| crystal | symmetry | method | volume of the conventional unit cell (Z = 4) [Å³] |
|---|---|---|---|
| Na2 Pt1 S2 | Cmc21 | SevenNet-l3i5 (machine-learned potential) | 413.6 |